Computed values

We ran DFT-PBEsol on Ti3Co2RuSi3 (space group Amm2) (remark: doubtful: the cell and its end members may not have kept one structure) and found that its enthalpy of mixing ΔH$_{mix}$ from the P-62m end members TiCoSi and TiRuSi is 6.309 meV atom⁻¹.